nickel tungstate (NiWO4) in P2/c / mBJ (remark: other calculations of this phase find no net moment) / magnetic moment: 2.00 μB/formula unit
NaBiSiO5 in Pna21 / DFT (r2SCAN) / magnetic moment: 0.00 μB per formula unit
CaCu in P21/m / DFT (r2SCAN) / net moment: 0.00 μB per formula unit
NiFeF5 in P-1 / DFT (r2SCAN) / net moment per formula unit: 3.00 μB
barium manganese arsenide (BaMn2As2) in I4/mmm / AM05 / magnetic moment: 0.00 μB/formula unit
Ba4PdSBr2 in P2/m / r2SCAN+rVV10 / net magnetic moment per formula unit: 1.57 μB
MnHfO3 in R-3 / hybrid DFT (HSE06) / net moment per formula unit: 0.00 μB
BaSrCa2Ni in P4/mmm / DFT (r2SCAN) / total spin moment per formula unit: 0.51 μB
Nb2Te4O13 in Pc / DFT (r2SCAN) / total spin moment: 0.00 μB per formula unit
CrZn7 in Fm-3m / DFT (r2SCAN) / total spin moment: 0.00 μB/formula unit
Sn3Sb2Se3 in Pm-3m / r2SCAN+rVV10 / total magnetic moment per formula unit: 0.00 μB
NaBa3Ir4 in P63/mmc / r2SCAN+rVV10 / total magnetic moment: 0.00 μB per formula unit
TaWSi in P-62m / DFT (r2SCAN) / net magnetic moment per formula unit: 0.00 μB
Ca2Ir3 in Immm / DFT (r2SCAN) / magnetic moment per formula unit: 0.00 μB
Ti6Ga2N in P4/mmm / DFT (r2SCAN) / magnetic moment: 0.00 μB per formula unit
NaNi2Al2Ge2SbO12 in C2 / r2SCAN+U / magnetic moment per formula unit: 0.00 μB
LaMgNTe in R3m / HSE06+D3 / total magnetic moment: 0.00 μB per formula unit
TiFeIrZn in F-43m / MS-B86bl (remark: another spin order may be lower) / net moment per formula unit: 0.87 μB
LaSi in Cmcm / DFT (r2SCAN) / total spin moment: 0.00 μB per formula unit
K2Tc3S6 in C2/c / r2SCAN+rVV10 / net magnetic moment: 0.00 μB per formula unit
Y3AsS3 in Pm-3m / DFT (r2SCAN) / total magnetic moment: 0.00 μB per formula unit
Ga4SbSe3 in I4/mmm / r2SCAN+rVV10 / net magnetic moment: 0.00 μB/formula unit
Fe4Co3PdB4 in Amm2 / DFT (PBEsol) (remark: another spin order may be lower) / net moment per formula unit: 9.84 μB
MoCoNi2Al2 in I4/mmm / DFT (PBEsol) / total magnetic moment per formula unit: 0.30 μB
Sr2CaCd2As2Se2 in R-3m / r2SCAN+rVV10 / magnetic moment per formula unit: 0.00 μB
D019 V3Sn in P63/mmc / DFT (PBE) / net magnetic moment: 0.00 μB per formula unit
Zn2Al3As3Te2 in Imm2 / r2SCANh / total magnetic moment: 0.00 μB per formula unit
VTe2 in P-3m1 / PBEsol+SOC (remark: other calculations of this phase find no net moment) / net magnetic moment: 1.20 μB/formula unit
Co3Au3Sb2 in P4mm / DFT (PBEsol) (remark: another spin order may be lower) / total spin moment per formula unit: 3.64 μB
Sc3Ti3C4 in P-3m1 / DFT (r2SCAN) (remark: the magnetic order is undecided) / magnetic moment: 0.27 μB per formula unit
CaPt2Si in P6222 / DFT (r2SCAN) / magnetic moment per formula unit: 0.00 μB
BaTa3Se6 in P-62m / r2SCAN+rVV10 / net magnetic moment: 0.00 μB per formula unit